Computed values

r²SCAN run on CaNbO3 [R3c] finished: volume of the unit cell (hexagonal axes, 30 atoms) = 372.0 Å³
r2SCAN+U run on Ti7Fe9O24 [P1] finished: volume of the unit cell (Z = 1) = 421.6 Å³
BEEF-vdW run on In7PAs4Sb2 [R3m] finished: volume of the unit cell (hexagonal axes) = 1332 Å³, number of formula units Z = 3
r2SCAN+U run on Ca3Fe3SbSi2O14 [P321] finished: volume of the unit cell (Z = 1) = 290.3 Å³, volume per atom = 12.62 Å³